DFT results

Task: estimate the PBEsol, quasi-harmonic to first order, at constant pressure result for KTh2Te6 (space group Amm2).
Answer: C_p at 300 K (PBEsol) 225.0 J/(mol K)

Q: What does PBEsol, quasi-harmonic to first order, at constant pressure, with the electrons' part, if any give for Na2Mo3As3 (space group P-6m2)?
A: The C_p at 300 K (PBEsol) is 196.0 J/(mol K).

Q: What does PBEsol, quasi-harmonic to first order, at constant pressure give for rock salt ZrAs?
A: The C_p at 300 K (PBEsol) is 48.6 J/(mol K).

Task: estimate the PBEsol, quasi-harmonic to first order, at constant pressure, with the electrons' part, if any result for Ho2ThMgAs4 (space group #123).
Answer: C_p at 300 K (PBEsol) 196.0 J/(mol K)

Task: estimate the PBEsol, quasi-harmonic to first order, at constant pressure, with the electrons' part, if any result for La3Lu4YO12 (space group #6).
Answer: C_p at 300 K (PBEsol) 424 J/(mol K)

Q: What does PBEsol, quasi-harmonic to first order, at constant pressure give for SrHfSiO5 (space group #15)?
A: The C_p at 300 K (PBEsol) is 146.4 J/(mol K).

Q: What does PBEsol, quasi-harmonic to first order, at constant pressure give for SrNdBi6 (space group #225)?
A: The C_p at 300 K (PBEsol) is 210.4 J/(mol K).

Task: estimate the PBEsol, quasi-harmonic to first order, at constant pressure, with the electrons' part, if any result for V12P7 (space group P-6).
Answer: C_p at 300 K (PBEsol) 412 J/(mol K)

Q: What does PBEsol, quasi-harmonic to first order, at constant pressure, with the electrons' part, if any give for Zr5CdPb3 (space group #193)?
A: The C_p at 300 K (PBEsol) is 225.0 J/(mol K).

Task: estimate the PBEsol, quasi-harmonic to first order, at constant pressure, with the electrons' part, if any result for CuHf2S4 (space group #227).
Answer: C_p at 300 K (PBEsol) 161.0 J/(mol K)

Q: What does PBEsol, quasi-harmonic to first order, at constant pressure give for CuSe (space group #216)?
A: The C_p at 300 K (PBEsol) is 48.6 J/(mol K).
Experiment gives CuSe (α, P63/mmc) a heat capacity of 50.3 J/(mol K) (298 K).

Q: What does PBEsol, quasi-harmonic to first order, at constant pressure, with the electrons' part, if any give for Li3Ru6Zn2P6 (space group I4/mmm)?
A: The C_p at 300 K (PBEsol) is 381 J/(mol K).

Q: What does PBEsol, quasi-harmonic to first order, at constant pressure, with the electrons' part, if any give for TiP2OS6 (space group #43)?
A: The C_p at 300 K (PBEsol) is 204 J/(mol K).

Task: estimate the PBEsol, quasi-harmonic to first order, at constant pressure, with the electrons' part, if any result for ordered Sr0.5Ca0.5Tl7 (space group #99).
Answer: C_p at 300 K (PBEsol) 213.6 J/(mol K)

Task: estimate the PBEsol, quasi-harmonic to first order, at constant pressure, with the electrons' part, if any result for Nb3Ga2 (space group #127).
Answer: C_p at 300 K (PBEsol) 118.0 J/(mol K)

Task: estimate the PBEsol, quasi-harmonic to first order, at constant pressure, with the electrons' part, if any result for Na3TmHg2Pb2 (space group #224).
Answer: C_p at 300 K (PBEsol) 204.0 J/(mol K)

Q: What does PBEsol, quasi-harmonic to first order, at constant pressure, with the electrons' part, if any give for AgZnAl (space group Ama2)?
A: The C_p at 300 K (PBEsol) is 74.7 J/(mol K).

Task: estimate the PBEsol, quasi-harmonic to first order, at constant pressure result for Li2TmTl5 (space group #123).
Answer: C_p at 300 K (PBEsol) 204.8 J/(mol K)

Task: estimate the PBEsol, quasi-harmonic to first order, at constant pressure, with the electrons' part, if any result for Na2Sm3Hg2Tl2 (space group I4/mmm).
Answer: C_p at 300 K (PBEsol) 231.3 J/(mol K)

Task: estimate the PBEsol, quasi-harmonic to first order, at constant pressure result for EuNbN2 (space group #166).
Answer: C_p at 300 K (PBEsol) 84.4 J/(mol K)

Q: What does PBEsol, quasi-harmonic to first order, at constant pressure, with the electrons' part, if any give for ErCuSi (space group P63/mmc)?
A: The C_p at 300 K (PBEsol) is 70.8 J/(mol K).

Q: What does PBEsol, quasi-harmonic to first order, at constant pressure give for Ti2WAl (space group #225)?
A: The C_p at 300 K (PBEsol) is 93.2 J/(mol K).

Task: estimate the PBEsol, quasi-harmonic to first order, at constant pressure, with the electrons' part, if any result for YNiC (space group #131).
Answer: C_p at 300 K (PBEsol) 61.2 J/(mol K)

Task: estimate the PBEsol, quasi-harmonic to first order, at constant pressure, with the electrons' part, if any result for NaMgSb (space group #129).
Answer: C_p at 300 K (PBEsol) 73.8 J/(mol K)

Q: What does PBEsol, quasi-harmonic to first order, at constant pressure, with the electrons' part, if any give for Tm3ScNi8Sn4 (space group #221)?
A: The C_p at 300 K (PBEsol) is 406 J/(mol K).

Q: What does PBEsol, quasi-harmonic to first order, at constant pressure, with the electrons' part, if any give for Hf5NiSb3 (space group #193)?
A: The C_p at 300 K (PBEsol) is 224.1 J/(mol K).

Task: estimate the PBEsol, quasi-harmonic to first order, at constant pressure, with the electrons' part, if any result for IrSn4 (space group P3121).
Answer: C_p at 300 K (PBEsol) 124.0 J/(mol K)

Task: estimate the PBEsol, quasi-harmonic to first order, at constant pressure result for LiCdBi (space group #216).
Answer: C_p at 300 K (PBEsol) 73.5 J/(mol K)

Q: What does PBEsol, quasi-harmonic to first order, at constant pressure, with the electrons' part, if any give for ScB2C2 (space group #60)?
A: The C_p at 300 K (PBEsol) is 67.5 J/(mol K).

Q: What does PBEsol, quasi-harmonic to first order, at constant pressure, with the electrons' part, if any give for Al4Si7P5 (space group P-4m2)?
A: The C_p at 300 K (PBEsol) is 331 J/(mol K).

Q: What does PBEsol, quasi-harmonic to first order, at constant pressure, with the electrons' part, if any give for Cd3BeS4 (space group I-42m)?
A: The C_p at 300 K (PBEsol) is 177.6 J/(mol K).

Task: estimate the PBEsol, quasi-harmonic to first order, at constant pressure result for V2CrBC2 (space group #63).
Answer: C_p at 300 K (PBEsol) 103.8 J/(mol K)